{"formula": "Rb2MoO2S2", "sg": "C2/c", "case": "at 300 K", "xc": "r²SCAN+rVV10", "lattice thermal conductivity (κl) along [100] [W/mK]": 0.99, "κ_lat (b axis) [W/mK]": 0.96, "lattice thermal conductivity κl in the c direction [W/mK]": 0.83}
{"formula": "BiScSe3", "sg": "#160", "case": "T/K = 300", "xc": "r²SCAN+rVV10", "phonon thermal conductivity (κph) [W/mK]": 3.3, "isotope-pure lattice thermal conductivity (LTC) [W/mK]": 3.3, "lattice thermal conductivity κL for 100 nm grains [W/mK]": 2.1, "lattice component of thermal diffusivity [mm²/s]": 2.2, "CV [MJ/(m³ K)]": 1.50, "heat-capacity-weighted anharmonic linewidth-to-frequency ratio in percent": 2.1}
{"formula": "CuZnGaSe3", "sg": "#8", "case": "T/K = 300", "xc": "r²SCAN", "phonon thermal conductivity (κph) [W/mK]": 8.1, "isotope-pure lattice thermal conductivity (LTC) [W/mK]": 8.2, "lattice thermal conductivity κL for 100 nm grains [W/mK]": 3.7, "lattice component of thermal diffusivity [mm²/s]": 4.6, "CV [MJ/(m³ K)]": 1.77, "heat-capacity-weighted anharmonic linewidth-to-frequency ratio in percent": 1.8}
{"formula": "Cd2BeO3", "sg": "#36", "case": "T/K = 300", "xc": "r²SCAN", "lattice thermal conductivity (κl) along [100] [W/mK]": 5.0, "κ_lat (b axis) [W/mK]": 5.8, "lattice thermal conductivity κl in the c direction [W/mK]": 6.4}
{"formula": "ZnWN2", "sg": "#186", "case": "T/K = 600", "xc": "r²SCAN", "phonon thermal conductivity (κph) [W/mK]": 11, "isotope-pure lattice thermal conductivity (LTC) [W/mK]": 11, "lattice thermal conductivity κL for 100 nm grains [W/mK]": 8.7, "lattice component of thermal diffusivity [mm²/s]": 3.2, "CV [MJ/(m³ K)]": 3.58, "heat-capacity-weighted anharmonic linewidth-to-frequency ratio in percent": 2.7}
{"formula": "ErSF", "sg": "P4/nmm", "case": "at 600 K", "xc": "r²SCAN", "phonon thermal conductivity (κph) [W/mK]": 2.5, "isotope-pure lattice thermal conductivity (LTC) [W/mK]": 2.5, "lattice thermal conductivity κL for 100 nm grains [W/mK]": 2.1, "lattice component of thermal diffusivity [mm²/s]": 0.95, "CV [MJ/(m³ K)]": 2.58, "heat-capacity-weighted anharmonic linewidth-to-frequency ratio in percent": 5.8}
{"formula": "MgCrV(PO4)2F2", "sg": "#2", "case": "T/K = 600", "xc": "r²SCAN+U", "lattice thermal conductivity (κl) along [100] [W/mK]": 3.8, "κ_lat (b axis) [W/mK]": 5.2, "lattice thermal conductivity κl in the c direction [W/mK]": 3.4}
{"formula": "platinum pyrophosphate (PtP2O7)", "sg": "#14", "case": "T/K = 600", "xc": "r²SCAN", "phonon thermal conductivity (κph) [W/mK]": 3.6, "isotope-pure lattice thermal conductivity (LTC) [W/mK]": 3.6, "lattice thermal conductivity κL for 100 nm grains [W/mK]": 2.6, "lattice component of thermal diffusivity [mm²/s]": 1.2, "CV [MJ/(m³ K)]": 2.88, "heat-capacity-weighted anharmonic linewidth-to-frequency ratio in percent": 3.1}
{"formula": "cobalt orthoborate (Co3(BO3)2)", "sg": "#58", "case": "T/K = 600", "xc": "r²SCAN+U", "phonon thermal conductivity (κph) [W/mK]": 3.5, "isotope-pure lattice thermal conductivity (LTC) [W/mK]": 3.6, "lattice thermal conductivity κL for 100 nm grains [W/mK]": 2.9, "lattice component of thermal diffusivity [mm²/s]": 0.93, "CV [MJ/(m³ K)]": 3.76, "heat-capacity-weighted anharmonic linewidth-to-frequency ratio in percent": 4.2}
{"formula": "CsPrZnTe3", "sg": "Cmcm", "case": "at 300 K", "xc": "r²SCAN+rVV10", "lattice thermal conductivity (κl) along [100] [W/mK]": 1.5, "κ_lat (b axis) [W/mK]": 0.39, "lattice thermal conductivity κl in the c direction [W/mK]": 0.84}
{"formula": "Mg2InCr3S8", "sg": "#166", "case": "T/K = 300", "xc": "r²SCAN", "phonon thermal conductivity (κph) [W/mK]": 12, "isotope-pure lattice thermal conductivity (LTC) [W/mK]": 12, "lattice thermal conductivity κL for 100 nm grains [W/mK]": 5.6, "lattice component of thermal diffusivity [mm²/s]": 6.4, "CV [MJ/(m³ K)]": 1.85, "heat-capacity-weighted anharmonic linewidth-to-frequency ratio in percent": 0.69}
{"formula": "LiCrMo2O8", "sg": "#2", "case": "T/K = 300", "xc": "r²SCAN+U", "phonon thermal conductivity (κph) [W/mK]": 1.8, "isotope-pure lattice thermal conductivity (LTC) [W/mK]": 1.8, "lattice thermal conductivity κL for 100 nm grains [W/mK]": 1.6, "lattice component of thermal diffusivity [mm²/s]": 0.78, "CV [MJ/(m³ K)]": 2.33, "heat-capacity-weighted anharmonic linewidth-to-frequency ratio in percent": 4.5}
{"formula": "Mg2GeS4", "sg": "Pnma", "case": "at 300 K", "xc": "r²SCAN", "lattice thermal conductivity (κl) along [100] [W/mK]": 2.9, "κ_lat (b axis) [W/mK]": 4.1, "lattice thermal conductivity κl in the c direction [W/mK]": 5.5}
{"formula": "Ca5FeSi6O18", "sg": "#2", "case": "T/K = 600", "xc": "r²SCAN+U", "phonon thermal conductivity (κph) [W/mK]": 2.1, "isotope-pure lattice thermal conductivity (LTC) [W/mK]": 2.1, "lattice thermal conductivity κL for 100 nm grains [W/mK]": 2.0, "lattice component of thermal diffusivity [mm²/s]": 0.75, "CV [MJ/(m³ K)]": 2.84, "heat-capacity-weighted anharmonic linewidth-to-frequency ratio in percent": 6.5}
{"formula": "beta-chromium phosphate", "case": "T/K = 300", "xc": "r²SCAN+U", "lattice thermal conductivity (κl) along [100] [W/mK]": 41, "κ_lat (b axis) [W/mK]": 30, "lattice thermal conductivity κl in the c direction [W/mK]": 30}
{"formula": "AlCrMoO6", "sg": "#102", "case": "T/K = 300", "xc": "r²SCAN+U", "phonon thermal conductivity (κph) [W/mK]": 17, "isotope-pure lattice thermal conductivity (LTC) [W/mK]": 17, "lattice thermal conductivity κL for 100 nm grains [W/mK]": 10, "lattice component of thermal diffusivity [mm²/s]": 5.8, "CV [MJ/(m³ K)]": 2.92, "heat-capacity-weighted anharmonic linewidth-to-frequency ratio in percent": 1.3}
{"formula": "LaNiIO6", "sg": "#149", "case": "T/K = 600", "xc": "r²SCAN", "lattice thermal conductivity (κl) along [100] [W/mK]": 3.2, "κ_lat (b axis) [W/mK]": 3.2, "lattice thermal conductivity κl in the c direction [W/mK]": 3.1}
{"formula": "IrF4", "sg": "Fdd2", "case": "at 600 K", "xc": "r²SCAN", "phonon thermal conductivity (κph) [W/mK]": 2.1, "isotope-pure lattice thermal conductivity (LTC) [W/mK]": 2.1, "lattice thermal conductivity κL for 100 nm grains [W/mK]": 1.7, "lattice component of thermal diffusivity [mm²/s]": 0.69, "CV [MJ/(m³ K)]": 3.04, "heat-capacity-weighted anharmonic linewidth-to-frequency ratio in percent": 6.0}
{"formula": "Na3InCl6", "sg": "#163", "case": "T/K = 300", "xc": "r²SCAN+rVV10", "lattice thermal conductivity (κl) along [100] [W/mK]": 0.89, "κ_lat (b axis) [W/mK]": 0.89, "lattice thermal conductivity κl in the c direction [W/mK]": 1.0}
{"formula": "Cr3BO6", "sg": "#62", "case": "T/K = 300", "xc": "r²SCAN+U", "phonon thermal conductivity (κph) [W/mK]": 35, "isotope-pure lattice thermal conductivity (LTC) [W/mK]": 35, "lattice thermal conductivity κL for 100 nm grains [W/mK]": 15, "lattice component of thermal diffusivity [mm²/s]": 12, "CV [MJ/(m³ K)]": 2.87, "heat-capacity-weighted anharmonic linewidth-to-frequency ratio in percent": 0.56}
{"formula": "silicon diselenide (SiSe2)", "sg": "#14", "case": "T/K = 300", "xc": "r²SCAN+rVV10", "lattice thermal conductivity (κl) along [100] [W/mK]": 0.95, "κ_lat (b axis) [W/mK]": 2.5, "lattice thermal conductivity κl in the c direction [W/mK]": 4.0}
{"formula": "RbLiU2S5", "sg": "#140", "case": "T/K = 300", "xc": "r²SCAN", "lattice thermal conductivity (κl) along [100] [W/mK]": 2.2, "κ_lat (b axis) [W/mK]": 2.2, "lattice thermal conductivity κl in the c direction [W/mK]": 1.3}
{"formula": "cubic zinc indium sulfide", "case": "T/K = 600", "xc": "r²SCAN", "phonon thermal conductivity (κph) [W/mK]": 3.0, "isotope-pure lattice thermal conductivity (LTC) [W/mK]": 3.0, "lattice thermal conductivity κL for 100 nm grains [W/mK]": 1.9, "lattice component of thermal diffusivity [mm²/s]": 1.6, "CV [MJ/(m³ K)]": 1.88, "heat-capacity-weighted anharmonic linewidth-to-frequency ratio in percent": 5.7}
{"formula": "BaIn2P2", "sg": "P63/mmc", "case": "at 300 K", "xc": "r²SCAN+rVV10", "phonon thermal conductivity (κph) [W/mK]": 7.5, "isotope-pure lattice thermal conductivity (LTC) [W/mK]": 7.5, "lattice thermal conductivity κL for 100 nm grains [W/mK]": 4.0, "lattice component of thermal diffusivity [mm²/s]": 5.3, "CV [MJ/(m³ K)]": 1.40, "heat-capacity-weighted anharmonic linewidth-to-frequency ratio in percent": 1.2}